DFT results

## YVO4 [I41/amd], gap: G0W0
the Bethe-Salpeter equation (on r2SCAN's bands, from G0W0's gap) results
calculated first bright exciton energy (based on the G0W0 gap): 4.23 eV